DFT results

With r2SCAN+U, we obtain for MnTcO4Cl (C2/m) an effective mass of electrons at an angle of 2° to the normal of the (100) plane of 6.1 m₀, an electron effective mass along b of 8.5 m₀ and an electron effective mass at 2° from the c axis of 15 m₀. With r2SCAN+rVV10, we obtain for C6H14F4N2O2Zr (P-1) an effective mass of electrons at an angle of 18° to [1−10] of 6.0 m₀ and an effective electron mass at 18° to the ab-plane normal of 18 m₀. With r2SCAN, we obtain for thallous oxalate (Tl₂C₂O₄) (P2₁/c) an effective electron mass in the c direction of 1.2 m₀, an electron effective mass along b of 1.7 m₀ and an electron effective mass m* parallel to the reciprocal axis a* of 9.7 m₀. Calculations on Ca₇Cu₁₇O₂₄ (Pm) with r2SCAN yield an effective electron mass at 6° to the ab-plane normal of 2.1 m₀, an electron effective mass along b of 2.5 m₀ and an electron effective mass m_e* at 6° from a of 8.0 m₀. With r2SCAN+rVV10, we obtain for Na₃PrNd₂Te₆ (C2/m) an electron effective mass along b of 0.39 m₀, a conduction-band effective mass along a of 0.39 m₀ and a m_e* (⊥ ab) of 0.55 m₀. Calculations on CdThMo₃O₁₂ (P6₃/m) with r2SCAN yield an in-plane electron effective mass m*_ab of 22 m₀ and an effective electron mass in the c direction of 2.1 m₀. Calculations on KNaMgCl₄ (P2₁/m) with r2SCAN+rVV10 yield an electron effective mass at 3° from the c axis of 0.43 m₀, an effective mass of electrons at an angle of 3° to the normal of the (100) plane of 0.44 m₀ and an electron effective mass along b of 0.45 m₀. Calculations on FrTi₂Br₇ (P2₁/m) with r2SCAN+U+rVV10 yield an effective electron mass in the c direction of 6.8 m₀. Calculations on C₁₅H₆F₄INO (P2₁) with r2SCAN+rVV10 yield a conduction-band effective mass along a of 2.0 m₀. Calculations on Ba₃F₈ (Cm) with r2SCAN yield an electron effective mass m_e* at 4° from a of 17 m₀ and an electron effective mass along b of 40 m₀. With r2SCAN+rVV10, we obtain for TlCrP₂Se₇ (C2) an effective mass of electrons at an angle of 13° to the normal of the (100) plane of 0.48 m₀, an electron effective mass along b of 1.3 m₀ and an electron effective mass at 13° from the c axis of 2.0 m₀. With r2SCAN+rVV10, we obtain for Rb₂Zn₂Se₂S (C2/m) an electron effective mass along b of 0.22 m₀, a conduction-band effective mass along a of 0.24 m₀ and a m_e* (⊥ ab) of 0.31 m₀. With r2SCAN+U+rVV10, we obtain for thallium manganese trichloride (TlMnCl₃) (Pnma) an electron effective mass along b of 0.29 m₀, a conduction-band effective mass along a of 0.63 m₀ and an effective electron mass in the c direction of 21 m₀. With r2SCAN, we obtain for CuMgScSe₃ (P2₁/m) a conduction-band effective mass along a of 0.40 m₀, an electron effective mass along b of 0.40 m₀ and a m_e* (⊥ ab) of 7.3 m₀. Calculations on LiMg₂OsH₇ (P6₃/mmc) with r2SCAN yield an in-plane electron effective mass m*_ab of 0.75 m₀ and an effective electron mass in the c direction of 1.2 m₀. Calculations on C₁₄H₁₀BrN₃ (Cc) with r2SCAN+rVV10 yield an effective mass of electrons at an angle of 2° to the normal of the (100) plane of 3.6 m₀, an electron effective mass at 2° from the c axis of 9.6 m₀ and an electron effective mass along b of 16 m₀. With r2SCAN, we obtain for Ca₂BN₂Br (R-3m) an in-plane electron effective mass m*_ab of 0.40 m₀ and an effective electron mass in the c direction of 0.51 m₀. With r2SCAN, we obtain for La₂MgO₂Se₂ (P-4m2) an in-plane electron effective mass m*_ab of 0.49 m₀ and an effective electron mass in the c direction of 15 m₀. With r2SCAN+rVV10, we obtain for LaCeN2I (P21/m) an electron effective mass m_e* at 3° from a of 8.8 m₀, an electron effective mass along b of 13 m₀ and an effective electron mass at 3° to the ab-plane normal of 15 m₀. Calculations on K₄Tb₃HoS₈ (R-3m) with r2SCAN+rVV10 yield an in-plane electron effective mass m*_ab of 0.52 m₀ and an effective electron mass in the c direction of 0.74 m₀. Calculations on CsNbSe₃ (Cmc2₁) with r2SCAN+rVV10 yield an effective electron mass in the c direction of 0.44 m₀, a conduction-band effective mass along a of 3.3 m₀ and an electron effective mass along b of 5.4 m₀. Calculations on NiFe2I6Br2 (P-3) with r2SCAN+U+rVV10 yield an in-plane electron effective mass m*_ab of 4.0 m₀ and an effective electron mass in the c direction of 6.0 m₀. Calculations on K₂CrH₅ (P4/mmm) with r2SCAN yield an in-plane electron effective mass m*_ab of 13 m₀ and an effective electron mass in the c direction of 0.33 m₀. With r2SCAN, we obtain for Cd₂PdF₈ (C2/m) an electron effective mass along b of 3.1 m₀ and a conduction-band effective mass along a of 5.7 m₀.